rhombohedral NaBiSe2 (space group R-3m) / r²SCAN+rVV10, harmonic, at constant volume / r2SCAN harmonic phonon heat capacity at 298 K: 97.2 J/(mol K)
tetragonal Sr2Au3Al4Sb (space group P-4m2) / r²SCAN / E above hull: 127 meV per atom / atomization energy per atom: 3.69 eV/atom / total DOS at the Fermi energy: 0.40 per eV per atom / unrenormalised electronic heat capacity coefficient: 9.5 mJ/(mol K²) / density: 7.47 g/cc / formation energy E_f calculated with spin–orbit coupling (SOC): -0.639 eV/atom
monoclinic CuNi2Te3 (space group P21/m) / r²SCAN+rVV10 / E above hull: 75 meV per atom / atomization energy per atom: 3.70 eV/atom / total DOS at the Fermi energy: 0.53 per eV per atom / unrenormalised electronic heat capacity coefficient: 7.44 mJ/(mol K²) / density: 7.38 g/cc / formation energy E_f calculated with spin–orbit coupling (SOC): -0.116 eV/atom
RaAg2Au4 (space group Pnnm) / PET-MAD, harmonic, at constant volume, on a structure that the potential relaxed and DFT didn't / constant-volume heat capacity C_V at 298 K (MLIP, harmonic approximation): 172.2 J/(mol K)
tetragonal AmAu4 (space group I4/mmm) / r²SCAN / E above hull: 40 meV per atom / atomization energy per atom: 3.66 eV/atom / total DOS at the Fermi energy: 0.49 per eV per atom / unrenormalised electronic heat capacity coefficient: 5.75 mJ/(mol K²) / density: 16.14 g/cc / formation energy E_f calculated with spin–orbit coupling (SOC): -0.463 eV/atom
orthorhombic CdAsP (space group I212121) / r²SCAN / lowest zone-center optical phonon frequency (negative if imaginary): 58.64 cm-1 / mean coefficient of linear thermal expansion at T = 300 K: 8.421 ppm/°C / average Grüneisen parameter at 300 K: 0.737 / constant-pressure heat capacity at 300 K: 69.21 J/(mol K) / S at 298.15 K: 103.32 J/(mol K)
orthorhombic Sc2MnGa3 (space group Fmmm) / r²SCAN / E above hull: 6 meV per atom / atomization energy per atom: 3.86 eV/atom / total DOS at the Fermi energy: 0.46 per eV per atom / unrenormalised electronic heat capacity coefficient: 6.48 mJ/(mol K²) / density: 5.59 g/cc
monoclinic CePr2SmN4 (space group P2/m) / r²SCAN / E above hull: 7 meV per atom / total DOS at the Fermi energy: 0.41 per eV per atom / unrenormalised electronic heat capacity coefficient: 7.68 mJ/(mol K²) / density: 7.78 g/cc
tetragonal Ti2CrIr2CuGa2 (space group P-4m2), ordered, space group P-4m2, 100% unlike pairs / PBEsol+DMFT / γ_el: 53.768 mJ/(mol K²)
Sr3ZnO (space group Pm-3m) / r²SCAN+rVV10 / E above hull: 70 meV per atom / atomization energy per atom: 3.29 eV/atom / total DOS at the Fermi energy: 0.75 per eV per atom / unrenormalised electronic heat capacity coefficient: 8.85 mJ/(mol K²) / density: 4.23 g/cc
rhombohedral Sn2(SO4)3 (space group R-3) / r²SCAN+rVV10 / C_v(50 K): 63 J/(mol K) / C_v(100 K): 131 J/(mol K) / C_v(200 K): 218 J/(mol K) / C_v(298 K): 274 J/(mol K) / C_v(600 K): 362 J/(mol K) / C_v(1000 K): 398 J/(mol K)
cubic Y12Pt6In (space group Im-3) / r²SCAN / E above hull: 72 meV per atom / atomization energy per atom: 5.45 eV/atom / total DOS at the Fermi energy: 0.84 per eV per atom / unrenormalised electronic heat capacity coefficient: 37.8 mJ/(mol K²) / density: 7.83 g/cc / formation energy E_f calculated with spin–orbit coupling (SOC): -0.914 eV/atom
orthorhombic PdF4 (space group Fdd2) / r²SCAN / S_vib(50 K): 10.0 J/(mol K) / S_vib(100 K): 32.0 J/(mol K) / S_vib(200 K): 76.0 J/(mol K) / S_vib(298 K): 112.5 J/(mol K) / S_vib(600 K): 189.0 J/(mol K) / S_vib(1000 K): 250.0 J/(mol K)
monoclinic Rh2CuZn (space group Cm) / r²SCAN / E above hull: 85 meV per atom / atomization energy per atom: 4.20 eV/atom / total DOS at the Fermi energy: 0.90 per eV per atom / unrenormalised electronic heat capacity coefficient: 8.48 mJ/(mol K²) / density: 10.56 g/cc
Ni2Si (space group P-62m) / r²SCAN, harmonic / first phonon band gap edge ratio from r2SCAN (upper/lower, 1 when there is no gap): 1.06 / ZPVE (r²SCAN): 45.1 meV per atom / r2SCAN vibrational entropy at 298 K: 75.0 J/(mol K)
Rh2S3 (space group R-3c) / r²SCAN / C_v(50 K): 13.5 J/(mol K) / C_v(100 K): 45.5 J/(mol K) / C_v(200 K): 90.0 J/(mol K) / C_v(298 K): 106.5 J/(mol K) / C_v(600 K): 120.0 J/(mol K) / C_v(1000 K): 123.0 J/(mol K)